Compound; Symmetry; Case; Theory; Result
tetragonal BaSrNb4O12(211) surface; P4/mmm; top layer half a layer of O, then 2 Nb; r²SCAN; "average surface energy 0.71 J m-2; half the trace of the mean surface stress tensor (tensile positive) 0.4 N/m"
orthorhombic ZnMnCrS4(001) surface; Imma; top layer Cr2S4, then Zn and, on the other side, top layer Zn, then 2 S; r²SCAN; "average surface energy 0.63 J m-2; half the trace of the mean surface stress tensor (tensile positive) 0.6 N/m"
HfZrO4(001) surface; P-4m2; top layer O, then Hf and, on the other side, top layer O, then Zr; r²SCAN; "average surface energy 1.42 J m-2; E − E_VBM of occupied surface states 0.76 eV; energy of the lowest unoccupied surface state below the CBM 0.30 eV; half the trace of the mean surface stress tensor (tensile positive) 2.2 N/m"
orthorhombic Eu2In(100) surface; Pnma; top layer Eu, then In and, on the other side, top layer Eu, then Eu; r²SCAN; "average surface energy 0.63 J m-2; half the trace of the mean surface stress tensor (tensile positive) 0.5 N/m"
CdZnGe2As4; I-4; (001) surface, ending in half a plane of CdGe over 2 As; r²SCAN; "average surface energy 0.81 J m-2; half the trace of the mean surface stress tensor (tensile positive) 1.4 N/m"
YFe4P12; Im-3; (211) surface, ending in P over YFe2 and, on the other side, ending in P over P and P; r²SCAN; "average surface energy 1.78 J m-2; half the trace of the mean surface stress tensor (tensile positive) 0.2 N/m"
Sr2Ir4AlSi3; P-4m2; (101) surface, ending in half a plane of Sr over IrSi and, on the other side, ending in half a plane of Sr over IrAl; r²SCAN; "average surface energy 1.49 J m-2; half the trace of the mean surface stress tensor (tensile positive) 2.1 N/m"
SrRhPdBi2; P21/m; (001) surface, ending in Sr over Bi and, on the other side, ending in Pd over 2 Bi; r2SCAN+rVV10; "average surface energy 0.98 J m-2; half the trace of the mean surface stress tensor (tensile positive) -0.2 N/m"
Ba3Au2In4; C2/m; (001) surface, ending in In over Ba and, on the other side, ending in Au over In; r²SCAN; "average surface energy 0.47 J m-2; half the trace of the mean surface stress tensor (tensile positive) -0.2 N/m"
tetragonal Sc3Zn5(001) surface; I4/mmm; top layer ScZn, then 2 Zn and, on the other side, top layer 2 Zn, then Sc; r²SCAN; "average surface energy 1.46 J m-2; half the trace of the mean surface stress tensor (tensile positive) 1.5 N/m"
monoclinic MgZn3S4(010) surface; Pm; top layer Zn2S2, then MgZnS2 and, on the other side, top layer MgZnS2, then Zn2S2; r²SCAN; "average surface energy 0.52 J m-2; half the trace of the mean surface stress tensor (tensile positive) 0.2 N/m"
monoclinic La3NiPd(001) surface; C2/m; top layer Ni, then La and, on the other side, top layer La, then La and Pd; r²SCAN; "average surface energy 0.79 J m-2; half the trace of the mean surface stress tensor (tensile positive) 0.7 N/m"
fcc RhH(111) surface; -; top layer H, then Rh and, on the other side, top layer Rh, then H; r²SCAN; "average surface energy 1.26 J m-2; half the trace of the mean surface stress tensor (tensile positive) 2.0 N/m"
tetragonal MgMnPd6(001) surface; I4mm; top layer MgPd, then 2 Pd and, on the other side, top layer 2 Pd, then MnPd; r²SCAN; "average surface energy 1.57 J m-2; half the trace of the mean surface stress tensor (tensile positive) 1.9 N/m"
orthorhombic SrIrIn4(101) surface; Pmma; top layer In, then Sr and, on the other side, top layer Sr, then In; r²SCAN; "average surface energy 0.91 J m-2; half the trace of the mean surface stress tensor (tensile positive) 0.8 N/m"
Mg17GaAl11; Cm; (11-1) surface, ending in half a plane of Mg over 2 Al, Mg, 2 Mg, Mg and GaAl2 and, on the other side, ending in half a plane of Mg over 2 Mg, 2 Al, Mg, 2 Mg, Mg and 3 Al; r²SCAN; "average surface energy 0.80 J m-2; half the trace of the mean surface stress tensor (tensile positive) 1.2 N/m"
orthorhombic Y2Ni3Si5(110) surface; Ibam; top layer Si, then 2 Ni and, on the other side, top layer Y, then 2 Si; r²SCAN; "average surface energy 1.71 J m-2; half the trace of the mean surface stress tensor (tensile positive) 1.1 N/m"
orthorhombic YScO3(101) surface; Ibca; top layer ScO2, then O and, on the other side, top layer YO2, then O; r²SCAN; "average surface energy 1.32 J m-2; E − E_VBM of occupied surface states 0.25 eV; energy of the lowest unoccupied surface state below the CBM 0.63 eV; half the trace of the mean surface stress tensor (tensile positive) 0.5 N/m"
rhombohedral MoAl5(10-11) surface; R-3c; top layer Al, then Al and Mo and, on the other side, top layer Al, then Al, Al and Mo; r²SCAN; "average surface energy 1.68 J m-2; half the trace of the mean surface stress tensor (tensile positive) 1.1 N/m"
monoclinic La6SbP2Se3(100) surface; C2/m; top layer La, then SbSe and, on the other side, top layer La2PSe, then La2PSe; r2SCAN+rVV10; "average surface energy 0.71 J m-2; half the trace of the mean surface stress tensor (tensile positive) 1.0 N/m"
tetragonal Ba7SrTi8O24(110) surface; I4mm; top layer half a layer of O, then Ba3SrTi4O4 and, on the other side, top layer half a layer of O, then Ba4Ti4O4; r²SCAN; "average surface energy 1.19 J m-2; E − E_VBM of occupied surface states 0.17 eV; half the trace of the mean surface stress tensor (tensile positive) 0.0 N/m"
Sr4ZnIn3; P4/mmm; (001) surface, ending in Zn over Sr and, on the other side, ending in Sr over In; r²SCAN; "average surface energy 0.74 J m-2; half the trace of the mean surface stress tensor (tensile positive) -0.2 N/m"
YRh3C; Pm-3m; (100) surface, ending in Rh2C over YRh and, on the other side, ending in YRh over Rh2C; r²SCAN; "average surface energy 1.87 J m-2; half the trace of the mean surface stress tensor (tensile positive) 3.5 N/m"
ZrAuGa; P-6m2; (10-10) surface, ending in Ga over Zr and, on the other side, ending in Au over Zr; r²SCAN; "average surface energy 1.95 J m-2; half the trace of the mean surface stress tensor (tensile positive) 3.3 N/m"